DFT results

1. V7Ru (I4/mmm): r2SCAN energy above hull 0.0 meV/atom, cohesive energy 5.07 eV/atom, states at Fermi level 1.07 per eV per atom, unenhanced Sommerfeld coefficient 20.16 mJ/(mol K²), density 7.22 g/cm³